## Mg6IrIn2 (P-62m, #189)
DFT (r2SCAN) results
dip position in the reflection spectrum: 510 nm
reflectance at the local minimum of the reflection spectrum: 64 %

## Ba2ZnAl2 (Immm, #71)
DFT (r2SCAN) results
dip position in the reflection spectrum: 500 nm
reflectance at the local minimum of the reflection spectrum: 42 %

## Y2MgHfN (P4/mmm)
DFT (r2SCAN) results
dip position in the reflection spectrum: 520 nm
reflectance at the local minimum of the reflection spectrum: 44 %

## Y5SnTe5 (C2/m, #12)
r²SCAN+rVV10 results
dip position in the reflection spectrum: 630 nm
reflectance at the local minimum of the reflection spectrum: 28 %

## Sc6CuAg5 (Immm)
DFT (r2SCAN) results
dip position in the reflection spectrum: 520 nm
reflectance at the local minimum of the reflection spectrum: 31 %

## Sc4RhAgAu2 (R-3m, #166)
DFT (r2SCAN) results
dip position in the reflection spectrum: 500 nm
reflectance at the local minimum of the reflection spectrum: 29 %

## MnCuAu2 (P4/mmm, #123)
DFT (r2SCAN) results
dip position in the reflection spectrum: 430 nm
reflectance at the local minimum of the reflection spectrum: 43 %

## Zn3Al2 (R-3m)
DFT (r2SCAN) results
dip position in the reflection spectrum: 670 nm
reflectance at the local minimum of the reflection spectrum: 83 %